Computed values

| crystal | space group | functional | remark | result |
|---|---|---|---|---|
| Nb2Mo2O11 | P-1 | r²SCAN | - | cell volume 211.8 Å³; number of formula units Z 1 |
| Rb2Mg2AsSb | P4mm | PBEsol+D3 | - | unit-cell volume (6 atoms) 179.3 Å³ |
| LuRh2Cd2 | I4/mmm | r²SCAN | - | volume of the unit cell (10 atoms) 180.1 Å³ |
| rock-salt RbCl | Fm-3m | LDA | - | unit cell volume 260.4 Å³; number of atoms in the cell 8 |
| TiNi3Al2 | P-3m1 | PBEsol | - | unit cell volume 72.90 Å³; number of formula units Z 1; volume per atom 12.15 Å³ |
| SnAsS | P-1 | HSE06+D3 | - | conventional cell volume 168.7 Å³; number of formula units Z 2 |
| TaP | P-6m2 | PET-MAD-S 1.6 (machine-learned potential) | - | cell volume V (Z = 1) 31.41 Å³ |
| Fe-langasite Ba3Fe3SbSi2O14 | - | r²SCAN | - | unit cell volume 333.3 Å³; number of formula units Z 1; volume per atom 14.49 Å³ |
| Li4Mo3O11 | C2 | r²SCAN | - | volume of the unit cell (Z = 2) 604.4 Å³ |
| Ga4SnAs2Se | I-42m | HSE06 | - | unit-cell volume 399.5 Å³; number of atoms in the cell 16; volume per atom 24.97 Å³ |
| Sn4S5Se3 | Pm | PBE+D3(BJ) | - | volume of the conventional unit cell 283.3 Å³; number of formula units Z 1; volume per atom 23.61 Å³ |
| GdAlO3 perovskite | Pnma | r²SCAN | - | cell volume (Z = 4) 207.2 Å³; volume per atom 10.36 Å³ |
| AcPd2Al | R-3m | r²SCAN | - | unit-cell volume (hexagonal axes) 266.5 Å³; number of atoms in the cell 12 |
| demicheleite-(Cl) (BiSCl) | - | B3LYP | it relaxed far from the starting structure | conventional cell volume 409.8 Å³; number of formula units Z 4 |
| LiP3O8 | C2/m | PBEsol | - | cell volume (Z = 2) 276.8 Å³ |
| K4Ba4Bi4HfSn3O24 | I4mm | r²SCAN | - | volume of the unit cell 1152 Å³; number of atoms in the cell 80 |